Computed values

When orthorhombic SnNi$_4$As$_3$ in Imm2 is calculated with r2SCAN meta-GGA, the V$_{zz}$(Sn) is 7.07 ×10²¹ V/m² and the electric field gradient asymmetry η at the tin nucleus is 0.89.
When hexagonal MnTi$_6$Sb$_2$ in P$\bar{6}$2m is calculated with r2SCAN meta-GGA, the V$_{zz}$(Mn) is 4.09 ×10²¹ V/m², the electric field gradient asymmetry η at the manganese nucleus is 0.01, the unsigned quadrupole coupling constant (QCC) of Mn is 32.6 MHz, the position of the highest-frequency peak in the manganese NQR spectrum is 9.78 MHz, the V$_{zz}$(Sb) is 5.70 ×10²¹ V/m² and the electric field gradient asymmetry η at the antimony nucleus is 0.04.
We ran r2SCAN meta-GGA on orthorhombic Ga$_3$In$_8$Ag$_2$ in Cmmm and found that its V$_{zz}$(Ag) is 1.14 ×10²¹ V/m² and its electric field gradient asymmetry η at the silver nucleus is 0.74.
When V10Ga6C in P-31m is calculated with r2SCAN meta-GGA, the V$_{zz}$(Ga) is -6.85 ×10²¹ V/m², the electric field gradient asymmetry η at the gallium nucleus is 0.75, the unsigned quadrupole coupling constant (QCC) of Ga is 28.3 MHz, the position of the highest-frequency peak in the gallium NQR spectrum is 15.4 MHz, the V$_{zz}$(C) is -0.31 ×10²¹ V/m² and the electric field gradient asymmetry η at the carbon nucleus is 0.00.
When Ca4PI5 in C2/m is calculated with r2SCAN+rVV10, the V$_{zz}$(P) is -0.44 ×10²¹ V/m² and the electric field gradient asymmetry η at the phosphorus nucleus is 0.03.
When tetragonal Bi$_4$ZnLa$_2$ in P$\bar{4}$m2 is calculated with r2SCAN+rVV10, the V$_{zz}$(La) is -3.29 ×10²¹ V/m², the electric field gradient asymmetry η at the lanthanum nucleus is 0.74, the unsigned quadrupole coupling constant (QCC) of La is 16.4 MHz, the position of the highest-frequency peak in the lanthanum NQR spectrum is 3.30 MHz, the V$_{zz}$(Zn) is 1.45 ×10²¹ V/m² and the electric field gradient asymmetry η at the zinc nucleus is 0.00.
When hexagonal PbKSb in P6$_3$mc is calculated with r2SCAN+rVV10, the V$_{zz}$(K) is -0.37 ×10²¹ V/m², the electric field gradient asymmetry η at the potassium nucleus is 0.00, the unsigned quadrupole coupling constant (QCC) of K is 0.544 MHz, the position of the highest-frequency peak in the potassium NQR spectrum is 0.272 MHz, the V$_{zz}$(Pb) is -19.2 ×10²¹ V/m² and the electric field gradient asymmetry η at the lead nucleus is 0.00.
We ran r2SCAN+rVV10 on C10H11NTe in P-1 and found that its V$_{zz}$(N) is -10.6 ×10²¹ V/m², its electric field gradient asymmetry η at the nitrogen nucleus is 0.03, its unsigned quadrupole coupling constant (QCC) of N is 5.25 MHz, its position of the highest-frequency peak in the nitrogen NQR spectrum is 3.97 MHz, its V$_{zz}$(Te) is -98.2 ×10²¹ V/m² and its electric field gradient asymmetry η at the tellurium nucleus is 0.58.